First-principles data

formula & symmetry & case & method & maximum distance from Cs to its first-shell neighbors [angstrom] & ΔV/V [%] \\
\hline
monoclinic Cs₄AuCuAs₂ & C2/m & under 8 GPa pressure & DFT (r2SCAN) & 4.017 & -21.56 \\